Laboratory data

composition, source, unit-cell volume [Å³]
"TiPd (cubic B2 (CsCl type), Pm-3m, 2 atoms per cell, 973 K)", experimental, 32.16
"C (graphite, P63/mmc, 4 atoms per cell)", experimental, 35.27